DFT results

KLiMg3O4 (Cm, No. 8) | HISS | bulk elastic modulus 85 GPa
TaNb6Sn (Pm-3) | r2SCAN meta-GGA | bulk elastic modulus 178 GPa
Cu4Mg3MoO8 (R-3m, No. 166) | r2SCAN+U | bulk elastic modulus 127 GPa
YZr2InN (P4/mmm) | r2SCAN meta-GGA | bulk elastic modulus 124 GPa
La5Sb3Br (P63/mcm, No. 193) | r2SCAN+rVV10 | bulk elastic modulus 63 GPa
YbAgGe (P-62m) | BLYP | bulk elastic modulus 54 GPa
antiperovskite Ca3AuN | r2SCAN meta-GGA | bulk elastic modulus 60 GPa
Fe7CoRh6 (R-3, No. 148) | r2SCAN meta-GGA | bulk elastic modulus 211 GPa
Er2Co3Ge5 (C2/c, No. 15) | r2SCAN meta-GGA | bulk elastic modulus 128 GPa
Ni5Ir (P4/mmm, No. 123) | MACE-MPA-0 (machine-learned potential) | bulk elastic modulus 237 GPa
SrBi2S4 (Pnma, No. 62) | r2SCAN+rVV10 | bulk elastic modulus 48 GPa
Zr6InGa (P4/mmm, No. 123) | r2SCAN meta-GGA | bulk elastic modulus 102 GPa